DFT results

DFT (r2SCAN) run on tetragonal LaNb2Ru2 [I4/mmm, No. 139] finished: mean interband ε2 from 800 to 2500 nm = 29
PET-MAD-S 1.6 (machine-learned potential) run on AgPt2Zn2Ga2 [R-3m] finished: lowest optical phonon at the zone centre (negative if imaginary) = 48.82 cm⁻¹
DFT (r2SCAN) run on tetragonal Sc2MgNbC [P4/mmm, No. 123] finished: plasma frequency = 3.23 eV, rms Fermi velocity = 3.82 ×10⁵ m/s, resistivity times mean free path = 19.1 ×10⁻¹⁶ Ω m², lowest plasma frequency = 2.51 eV, highest plasma frequency = 4.32 eV, resistivity times mean free path along best axis = 11.5 ×10⁻¹⁶ Ω m²
DFT (r2SCAN) run on orthorhombic Y3Ir4P4 [Immm, No. 71] finished: colour CIELAB (L*) = 71, colour CIELAB (a*) = 1, colour CIELAB (b*) = 1, colour CIELAB (C*) = 1